Simulation summary

compound  space group  theory  remark  ΔE relative to the ZB phase [meV/atom]
GaSb  R$\bar{3}$m, No. 166  MS2  doubtful: it includes the strain energy of another functional's geometry  82.78